First-principles data

* Mg2Nb2O7 (space group P-1), free holes: HSE06 with spin–orbit coupling Seebeck coefficient at 600 K and a carrier concentration of 1e+18 cm⁻³ 770 uV/K, Seebeck coefficient at 600 K and a carrier concentration of 1e+19 cm⁻³ 572 uV/K, Seebeck coefficient at 600 K and a carrier concentration of 1e+20 cm⁻³ 374 uV/K, Seebeck coefficient at 600 K and a carrier concentration of 1e+21 cm⁻³ 185 uV/K
* barium copper tin selenide (space group Ama2), conduction-band electrons: r2SCAN with spin–orbit coupling (remark: The undoped crystal's own electrons and holes change the coefficient by 10 μV/K or more up to 10¹⁸ per cm³ at 900 K, and the second set's often at heavier doping and lower temperature too. Those values hang on the gap, and on giving electrons and holes the same relaxation time. r2SCAN usually makes a gap too narrow) Seebeck coefficient at 600 K and a carrier concentration of 1e+18 cm⁻³ -458 uV/K, Seebeck coefficient at 600 K and a carrier concentration of 1e+19 cm⁻³ -278 uV/K, Seebeck coefficient at 600 K and a carrier concentration of 1e+20 cm⁻³ -161 uV/K, Seebeck coefficient at 600 K and a carrier concentration of 1e+21 cm⁻³ -51 uV/K
* Bi2ClO4Y (space group P4/mmm), conduction-band electrons: HSE06 with spin–orbit coupling Seebeck coefficient at 600 K and a carrier concentration of 1e+18 cm⁻³ -439 uV/K, Seebeck coefficient at 600 K and a carrier concentration of 1e+19 cm⁻³ -246 uV/K, Seebeck coefficient at 600 K and a carrier concentration of 1e+20 cm⁻³ -90 uV/K
* GeLi2S4Zn (space group Pc), conduction-band electrons: r2SCAN with spin–orbit coupling Seebeck coefficient at 600 K and a carrier concentration of 1e+18 cm⁻³ -712 uV/K, Seebeck coefficient at 600 K and a carrier concentration of 1e+19 cm⁻³ -514 uV/K, Seebeck coefficient at 600 K and a carrier concentration of 1e+20 cm⁻³ -316 uV/K, Seebeck coefficient at 600 K and a carrier concentration of 1e+21 cm⁻³ -121 uV/K
* BaAg2SiSe2S2 (space group C2), holes: r2SCAN with spin–orbit coupling Seebeck coefficient at 600 K and a carrier concentration of 1e+18 cm⁻³ 478 uV/K, Seebeck coefficient at 600 K and a carrier concentration of 1e+19 cm⁻³ 284 uV/K, Seebeck coefficient at 600 K and a carrier concentration of 1e+20 cm⁻³ 115 uV/K
* Ga3AlP4 (space group P-43m), electrons: r2SCAN with spin–orbit coupling Seebeck coefficient at 600 K and a carrier concentration of 1e+18 cm⁻³ -617 uV/K, Seebeck coefficient at 600 K and a carrier concentration of 1e+19 cm⁻³ -420 uV/K, Seebeck coefficient at 600 K and a carrier concentration of 1e+20 cm⁻³ -231 uV/K, Seebeck coefficient at 600 K and a carrier concentration of 1e+21 cm⁻³ -94 uV/K
* sodium octafluoroprotactinate (space group I4/mmm), conduction-band electrons: HSE06 with spin–orbit coupling (remark: The electrons are so heavy that they may hop rather than move in bands, which the calculation assumes) Seebeck coefficient at 600 K and a carrier concentration of 1e+18 cm⁻³ -860 uV/K, Seebeck coefficient at 600 K and a carrier concentration of 1e+19 cm⁻³ -662 uV/K, Seebeck coefficient at 600 K and a carrier concentration of 1e+20 cm⁻³ -463 uV/K, Seebeck coefficient at 600 K and a carrier concentration of 1e+21 cm⁻³ -262 uV/K
* AsBiSr3 (space group Pmmn), free holes: HSE06 with spin–orbit coupling Seebeck coefficient at 600 K and a carrier concentration of 1e+18 cm⁻³ 556 uV/K, Seebeck coefficient at 600 K and a carrier concentration of 1e+19 cm⁻³ 359 uV/K, Seebeck coefficient at 600 K and a carrier concentration of 1e+20 cm⁻³ 172 uV/K, Seebeck coefficient at 600 K and a carrier concentration of 1e+21 cm⁻³ 82 uV/K
* Rb2U3O8(TeO3)2 (space group P-1), electrons: HSE06 with spin–orbit coupling (remark: The electrons are so heavy that they may hop rather than move in bands, which the calculation assumes) Seebeck coefficient at 600 K and a carrier concentration of 1e+18 cm⁻³ -777 uV/K, Seebeck coefficient at 600 K and a carrier concentration of 1e+19 cm⁻³ -578 uV/K, Seebeck coefficient at 600 K and a carrier concentration of 1e+20 cm⁻³ -380 uV/K, Seebeck coefficient at 600 K and a carrier concentration of 1e+21 cm⁻³ -177 uV/K
* alpha-strontium metagermanate, conduction-band electrons: r2SCAN with spin–orbit coupling Seebeck coefficient at 600 K and a carrier concentration of 1e+18 cm⁻³ -481 uV/K, Seebeck coefficient at 600 K and a carrier concentration of 1e+19 cm⁻³ -286 uV/K, Seebeck coefficient at 600 K and a carrier concentration of 1e+20 cm⁻³ -116 uV/K
* monoclinic BaBiO3 (space group C2/m), holes: r2SCAN with spin–orbit coupling (remark: The undoped crystal's own electrons and holes change the coefficient by 10 μV/K or more up to 10¹⁸ per cm³ at 300 K, up to 10²⁰ at 600 K and up to 10²⁰ at 900 K, and the second set's often at heavier doping and lower temperature too. Those values, of which some even have their sign reversed, hang on the gap, and on giving electrons and holes the same relaxation time. r2SCAN usually makes a gap too narrow. HSE06 gives these bands a gap of 0.59 eV) Seebeck coefficient at 600 K and a carrier concentration of 1e+18 cm⁻³ -50 uV/K, Seebeck coefficient at 600 K and a carrier concentration of 1e+19 cm⁻³ 100 uV/K, Seebeck coefficient at 600 K and a carrier concentration of 1e+20 cm⁻³ 287 uV/K, Seebeck coefficient at 600 K and a carrier concentration of 1e+21 cm⁻³ 108 uV/K
* ZnS (space group P63mc), electrons: r2SCAN with spin–orbit coupling Seebeck coefficient at 600 K and a carrier concentration of 1e+18 cm⁻³ -377 uV/K, Seebeck coefficient at 600 K and a carrier concentration of 1e+20 cm⁻³ -61 uV/K
* As4Cd2SiSn (space group I-42m), conduction-band electrons: r2SCAN with spin–orbit coupling (remark: The undoped crystal's own electrons and holes change the coefficient by 10 μV/K or more up to 10¹⁹ per cm³ at 300 K, up to 10¹⁹ at 600 K and up to 10²⁰ at 900 K, and the second set's often at heavier doping and lower temperature too. Those values hang on the gap, and on giving electrons and holes the same relaxation time. r2SCAN usually makes a gap too narrow) Seebeck coefficient at 600 K and a carrier concentration of 1e+18 cm⁻³ -48 uV/K, Seebeck coefficient at 600 K and a carrier concentration of 1e+19 cm⁻³ -74 uV/K, Seebeck coefficient at 600 K and a carrier concentration of 1e+20 cm⁻³ -99 uV/K
* AgPS3 (space group C2/m), conduction-band electrons: HSE06 with spin–orbit coupling Seebeck coefficient at 600 K and a carrier concentration of 1e+18 cm⁻³ -644 uV/K, Seebeck coefficient at 600 K and a carrier concentration of 1e+19 cm⁻³ -446 uV/K, Seebeck coefficient at 600 K and a carrier concentration of 1e+20 cm⁻³ -253 uV/K, Seebeck coefficient at 600 K and a carrier concentration of 1e+21 cm⁻³ -100 uV/K
* delta-diyttrium trisulfide (space group P2_1/m), conduction-band electrons: HSE06 with spin–orbit coupling Seebeck coefficient at 600 K and a carrier concentration of 1e+18 cm⁻³ -546 uV/K, Seebeck coefficient at 600 K and a carrier concentration of 1e+19 cm⁻³ -349 uV/K, Seebeck coefficient at 600 K and a carrier concentration of 1e+20 cm⁻³ -167 uV/K, Seebeck coefficient at 600 K and a carrier concentration of 1e+21 cm⁻³ -45 uV/K
* AsBeLi (space group P4/nmm), conduction-band electrons: HSE06 with spin–orbit coupling Seebeck coefficient at 600 K and a carrier concentration of 1e+18 cm⁻³ -498 uV/K, Seebeck coefficient at 600 K and a carrier concentration of 1e+19 cm⁻³ -303 uV/K, Seebeck coefficient at 600 K and a carrier concentration of 1e+20 cm⁻³ -143 uV/K, Seebeck coefficient at 600 K and a carrier concentration of 1e+21 cm⁻³ -111 uV/K
* BaSe4TiZn (space group P4/nbm), free holes: HSE06 with spin–orbit coupling Seebeck coefficient at 600 K and a carrier concentration of 1e+18 cm⁻³ 636 uV/K, Seebeck coefficient at 600 K and a carrier concentration of 1e+19 cm⁻³ 438 uV/K, Seebeck coefficient at 600 K and a carrier concentration of 1e+20 cm⁻³ 245 uV/K, Seebeck coefficient at 600 K and a carrier concentration of 1e+21 cm⁻³ 84 uV/K
* C16H16I2O14Zn2 (space group C2), conduction-band electrons: HSE06 with spin–orbit coupling (remark: The electrons are so heavy that they may hop rather than move in bands, which the calculation assumes) Seebeck coefficient at 600 K and a carrier concentration of 1e+18 cm⁻³ -720 uV/K, Seebeck coefficient at 600 K and a carrier concentration of 1e+19 cm⁻³ -522 uV/K, Seebeck coefficient at 600 K and a carrier concentration of 1e+20 cm⁻³ -322 uV/K, Seebeck coefficient at 600 K and a carrier concentration of 1e+21 cm⁻³ -104 uV/K
* calcium dioxide (space group Immm), conduction-band electrons: r2SCAN with spin–orbit coupling Seebeck coefficient at 600 K and a carrier concentration of 1e+18 cm⁻³ -670 uV/K, Seebeck coefficient at 600 K and a carrier concentration of 1e+19 cm⁻³ -472 uV/K, Seebeck coefficient at 600 K and a carrier concentration of 1e+20 cm⁻³ -278 uV/K, Seebeck coefficient at 600 K and a carrier concentration of 1e+21 cm⁻³ -112 uV/K
* Ba3LaScS6 (space group R-3c), electrons: r2SCAN with spin–orbit coupling Seebeck coefficient at 600 K and a carrier concentration of 1e+18 cm⁻³ -711 uV/K, Seebeck coefficient at 600 K and a carrier concentration of 1e+19 cm⁻³ -512 uV/K, Seebeck coefficient at 600 K and a carrier concentration of 1e+20 cm⁻³ -313 uV/K, Seebeck coefficient at 600 K and a carrier concentration of 1e+21 cm⁻³ -99 uV/K
* orthorhombic plumbous chloride, free holes: r2SCAN with spin–orbit coupling Seebeck coefficient at 600 K and a carrier concentration of 1e+18 cm⁻³ 796 uV/K, Seebeck coefficient at 600 K and a carrier concentration of 1e+19 cm⁻³ 597 uV/K, Seebeck coefficient at 600 K and a carrier concentration of 1e+20 cm⁻³ 400 uV/K, Seebeck coefficient at 600 K and a carrier concentration of 1e+21 cm⁻³ 212 uV/K
* argentous fluoride (space group P6_3/mmc), free holes: HSE06 with spin–orbit coupling Seebeck coefficient at 600 K and a carrier concentration of 1e+18 cm⁻³ 833 uV/K, Seebeck coefficient at 600 K and a carrier concentration of 1e+19 cm⁻³ 634 uV/K, Seebeck coefficient at 600 K and a carrier concentration of 1e+20 cm⁻³ 436 uV/K, Seebeck coefficient at 600 K and a carrier concentration of 1e+21 cm⁻³ 241 uV/K
* C2H2N8O3Pb (space group C2/c), electrons: HSE06 with spin–orbit coupling Seebeck coefficient at 600 K and a carrier concentration of 1e+18 cm⁻³ -714 uV/K, Seebeck coefficient at 600 K and a carrier concentration of 1e+19 cm⁻³ -516 uV/K, Seebeck coefficient at 600 K and a carrier concentration of 1e+20 cm⁻³ -318 uV/K, Seebeck coefficient at 600 K and a carrier concentration of 1e+21 cm⁻³ -125 uV/K
* GeN3Sr3 (space group R-3), free holes: r2SCAN with spin–orbit coupling (remark: The undoped crystal's own electrons and holes change the coefficient by 10 μV/K or more up to 10¹⁹ per cm³ at 600 K and up to 10²⁰ at 900 K, and the second set's often at heavier doping and lower temperature too. Those values, of which some even have their sign reversed, hang on the gap, and on giving electrons and holes the same relaxation time. r2SCAN usually makes a gap too narrow. HSE06 gives these bands a gap of 0.79 eV) Seebeck coefficient at 600 K and a carrier concentration of 1e+18 cm⁻³ 67 uV/K, Seebeck coefficient at 600 K and a carrier concentration of 1e+19 cm⁻³ 412 uV/K, Seebeck coefficient at 600 K and a carrier concentration of 1e+20 cm⁻³ 288 uV/K, Seebeck coefficient at 600 K and a carrier concentration of 1e+21 cm⁻³ 108 uV/K